First-principles data

Ba6Sr10Ca (P-31m)
functional: DFT (r2SCAN)
electric field gradient Vzz at Ba: -3.56 ×10²¹ V/m²
EFG asymmetry parameter η at the Ba site: 0.56
absolute value of the nuclear quadrupole coupling constant of barium: 20.3 MHz
highest zero-field quadrupole resonance frequency of the Ba nuclei: 10.7 MHz
electric field gradient Vzz at Ca: 1.02 ×10²¹ V/m²
EFG asymmetry parameter η at the Ca site: 0.12

KInCl2F2 (P4/mmm)
functional: DFT (r2SCAN)
energy above the convex hull: 18 meV/atom
cohesive energy per atom: 3.59 eV/atom
ρ_calc: 3.07 g/cc

Lu3CuAg2O6 (C2/m)
functional: r²SCAN+rVV10
remark: doubtful
directionally averaged hole effective mass (harmonic mean): 3.973 m0

BaAl4Se7 (Pc)
functional: BLYP
calculated band-gap energy: 2.1 eV

MnCoF6 (R-3)
functional: DFT (r2SCAN)
remark: not the ground state
minimum optical phonon frequency ω_min at the Γ point (imaginary modes negative): 130.3 1/cm

C17H20O (Cc)
functional: r²SCAN+rVV10
C 2p electron count per atom (filled states): 2.9
barycentre of the filled part of the C 2p band referenced to the valence band edge Ev: -5.16 eV
H 1s electron count per atom (filled states): 0.7
barycentre of the filled part of the H 1s band referenced to the valence band edge Ev: -5.70 eV
O 2p electron count per atom (filled states): 4.3
barycentre of the filled part of the O 2p band referenced to the valence band edge Ev: -4.88 eV

CaNiGe2O6 (P21/c)
functional: r²SCAN+U
electron density-of-states effective mass: 0.39 m0
effective density of states for electrons at T = 300 K: 6.1e+18 cm^-3
energy of the next same-spin conduction band above the lowest conduction band: 0.89 eV
hole effective mass: 7.3 m0
mdh*: 7.8 m0
effective density of states in the valence band at 300 K: 5.4e+20 cm^-3

CsErSiS4 (P212121)
functional: r²SCAN+rVV10 and r²SCAN
strongest IR peak position: 502 1/cm
intensity of the strongest IR band: 400 km/mol
total IR intensity: 2143 km/mol
maximum polar-mode LO frequency ωLO: 589 1/cm

hexagonal InGaO3(11-20) on a tetragonal AgGaS2(101) substrate
functional: r²SCAN+rVV10
work of separation: 1.06 J/m2
closest atomic contact across the interface: 1.79 Å
interfacial dipole shift: -1.36 eV

Mn2TiS4 (Cm), biaxially strained by -1.6% in the (001) plane
functional: DFT (r2SCAN)
atomic volume: 18 Å³/atom

CaYIr2Al (Imm2)
functional: DFT (r2SCAN)
spectral extent of optical hyperbolicity: 0.00 eV
mean imaginary dielectric constant ε₂ due to interband transitions at wavelengths of 800 to 2500 nm: 29

Zr4RuRh (P4/mmm)
functional: revTPSS
D(E) averaged from about 0.2 eV below to about 0.2 eV above EF: 0.790 states/eV per atom